Calculated properties

Within HSE06, monoclinic In2MgN22P12 in #6 is found to have a conventional cell volume (Z = 1) of 398.1 Å³.
Within r2SCAN+D3(BJ), monoclinic Br2I4Rb2Tc in #12 is found to have a unit cell volume (Z = 2) of 642.4 Å³ and a volume per atom of 35.69 Å³.
Within LAK, cubic perovskite NbO3Sr is found to have a volume of the conventional unit cell of 69.19 Å³ and a number of atoms in the cell of 5.
monoclinic IrSi2Ti in #11 was studied in PET-OMat-S (machine-learned potential), where its conventional cell volume equals 115.3 Å³ and its number of atoms in the cell equals 8.
Within PBEsol, hexagonal S2SnTa in #194 is found to have a unit cell volume of 163.3 Å³ and a number of atoms in the cell of 8.
Within PBE, tetragonal CuNi5P in #123 is found to have a unit cell volume (Z = 1) of 80.29 Å³.
Li4CaCdGe2 in R-3m was studied in SevenNet-0 (machine-learned potential), where its cell volume V (hexagonal axes) equals 429.0 Å³ and its number of formula units Z equals 3.
trigonal ReS3TeW in #156 was studied in optB88-vdW, where its cell volume equals 119.5 Å³, its number of atoms in the cell equals 6 and its volume per atom equals 19.92 Å³.
orthorhombic BiInRb2 in #63 was studied in MACE-MPA-0 (machine-learned potential), where its cell volume V equals 716.6 Å³ and its number of formula units Z equals 4.
Within N12, monoclinic GaInO8V2 in #12 is found to have a conventional cell volume (24 atoms) of 300.9 Å³ and a volume per atom of 12.54 Å³.
TiPdAl in P63/mmc was studied in MACE-MPA-0 (machine-learned potential), where its volume of the conventional unit cell equals 92.39 Å³, its number of atoms in the cell equals 6 and its volume per atom equals 15.40 Å³.
Within r²SCAN, orthorhombic ZnZr2 in #63 is found to have a unit-cell volume of 240.0 Å³, a number of formula units Z of 4 and a volume per atom of 20.00 Å³.
schafarzikite (FeO4Sb2) was studied in r2SCAN+D4, where its cell volume V equals 433.2 Å³ and its number of formula units Z equals 4.
rhombohedral gallium monophosphide in #166 was studied in PBE, where its cell volume (hexagonal axes, Z = 6) equals 251.9 Å³.
monoclinic bismuth trisulfide in #12 was studied in r2SCAN+rVV10, where its unit-cell volume (Z = 6) equals 781.8 Å³ and its volume per atom equals 26.06 Å³.
Within PET-OMat-S (machine-learned potential), tetragonal AgCu2I3 in #119 is found to have a cell volume V of 365.0 Å³ and a number of atoms in the cell of 12.